Simulation summary

Task: estimate the r2SCAN result for Sr2Zr7O16 (space group R-3, rhombohedral).
Answer: vibrational entropy (50 K) 20 J/(mol K), vibrational entropy (100 K) 98 J/(mol K), vibrational entropy (200 K) 295 J/(mol K), vibrational entropy (298 K) 468 J/(mol K), vibrational entropy (600 K) 845 J/(mol K) and vibrational entropy (1000 K) 1150 J/(mol K)

Q: What does r2SCAN give for HgFe(SCN)4 (space group I-4, tetragonal)?
A: The vibrational entropy (50 K) is 73 J/(mol K), the vibrational entropy (100 K) is 158 J/(mol K), the vibrational entropy (200 K) is 291 J/(mol K), the vibrational entropy (298 K) is 388 J/(mol K), the vibrational entropy (600 K) is 587 J/(mol K) and the vibrational entropy (1000 K) is 746 J/(mol K).

Task: estimate the r2SCAN result for Pd5InTe (space group P4/mmm).
Answer: energy above hull 2 meV/atom, cohesive energy 4.04 eV/atom, states at Fermi level 0.40 per eV per atom, unenhanced Sommerfeld coefficient 6.65 mJ/(mol K²), density 10.47 g/cm³ and formation energy with spin-orbit coupling -0.433 eV/atom

Q: What does PET-OMAD-S (machine-learned potential) give for PbSn2Te3 (space group P-3m1, trigonal)?
A: The entropy at 298.15 K is 314.34 J/(mol K).

Task: estimate the r²SCAN, harmonic, at constant volume result for BiMg16Si7O31F (space group R3m, rhombohedral).
Answer: harmonic heat capacity at 298 K by r2SCAN 941 J/(mol K)

Q: What does PBEsol+DMFT give for the (110) Hf2Nb2CN3 surface (space group P2/m, monoclinic) (thickness t = 5.3 Å)?
A: The electronic heat capacity coefficient γ is 5.344 mJ/(mol K²).

Q: What does r2SCAN give for CoMnN2 (space group I-42d, tetragonal)?
A: The energy above hull is 52 meV/atom, the cohesive energy is 4.63 eV/atom, the states at Fermi level is 0.27 per eV per atom, the unenhanced Sommerfeld coefficient is 2.56 mJ/(mol K²) and the density is 5.74 g/cm³.

Q: What does r2SCAN give for Li3VO4 (space group Pnma, orthorhombic)?
A: The isochoric heat capacity (50 K) is 12.0 J/(mol K), the isochoric heat capacity (100 K) is 44.0 J/(mol K), the isochoric heat capacity (200 K) is 105.6 J/(mol K), the isochoric heat capacity (298 K) is 140.8 J/(mol K), the isochoric heat capacity (600 K) is 180.0 J/(mol K) and the isochoric heat capacity (1000 K) is 192.0 J/(mol K).